First-principles data

MnNi2CuN (space group P4/mmm) by LDA (remark: not the ground state) => density of states within about 0.2 eV of the Fermi level 0.933 states/eV per atom, spin polarisation near the Fermi level -14.24 %, largest spin moment on one atom 2.857 μB
monoclinic erbium nickelate by r2SCAN+U => bulk over shear modulus 2.18, longitudinal sound speed 6.07 km/s, transverse sound speed 3.24 km/s, mean sound speed 3.62 km/s, Debye temperature 494 K, minimum lattice thermal conductivity 1.5 W/(m K)